Q: What does r2SCAN with the gap of HSE06, with independent particles give for Be2SnGeAs4 [I-4]?
A: The largest principal refractive index in the long-wavelength limit is 3.31 and the E0 (Wemple-DiDomenico model) is 4.1 eV.

Q: What does r2SCAN with the gap of G₀W₀@r2SCAN, with independent particles give for pyrochlore yttrium dititanate (gap: G0W0)?
A: The largest principal refractive index in the long-wavelength limit is 2.14 and the E0 (Wemple-DiDomenico model) is 8.5 eV.